Crystal & Symmetry & Method & Result \\
\hline
orthorhombic BaMg$_4$Ag & Pmma & r2SCAN & volume of the conventional unit cell 333.4 Å³; number of atoms in the cell 12; volume per atom 27.78 Å³ \\
cubic TaNi$_7$ & Fm$\bar{3}$m & PBEsol & cell volume 358.9 Å³; number of formula units Z 4 \\
hexagonal Al$_4$SiC$_4$ & - & r2SCAN & volume of the conventional unit cell (18 atoms) 201.6 Å³ \\
InBa2NbO6 & P4/mmm & PBEsol & unit-cell volume 142.6 Å³; number of formula units Z 1; volume per atom 14.26 Å³ \\
BaGeN2 & I-42d & MACE-MPA-0 (machine-learned potential) & volume of the conventional unit cell 256.3 Å³; number of formula units Z 4 \\
SrPd2As2 & I4/mmm & r2SCAN & cell volume V (Z = 2) 198.8 Å³ \\
orthorhombic Ti$_2$CoIrGe$_2$ & Pmc2$_1$ & r2SCAN+rVV10 & volume of the unit cell 171.5 Å³; number of formula units Z 2 \\
hexagonal Na$_3$In$_3$Ga$_2$N$_6$ & P$\bar{6}$ & r2SCAN & conventional cell volume 202.6 Å³; number of formula units Z 1 \\
rhombohedral LaRu$_{12}$B$_6$ & R$\bar{3}$m & MACE-MPA-0 (machine-learned potential) & unit cell volume (hexagonal axes) 724.7 Å³; number of atoms in the cell 57 \\
Hg2BrCl & I4mm & r2SCAN+D4 & cell volume 233.3 Å³; number of atoms in the cell 8 \\
orthorhombic HfTaSi & Ima2 & PBEsol & cell volume V 202.2 Å³; number of formula units Z 4; volume per atom 16.85 Å³ \\
Ti2Ni-type Mg$_2$Pd & - & r2SCAN & cell volume (96 atoms) 1740 Å³; volume per atom 18.12 Å³ \\
InAlAsBi & R3m & WC & conventional cell volume (hexagonal axes) 358.9 Å³; number of atoms in the cell 12 \\
La3MgAlS7 & P63 & r2SCAN & unit cell volume (24 atoms) 556.6 Å³; volume per atom 23.19 Å³ \\
trigonal Ca$_6$N$_3$IBr$_2$ & P$\bar{3}$m1 & r2SCAN & volume of the unit cell 253.8 Å³; number of formula units Z 1 \\
tetragonal GdScBi & I4/mmm & r2SCAN & volume of the conventional unit cell 334.0 Å³; number of atoms in the cell 12 \\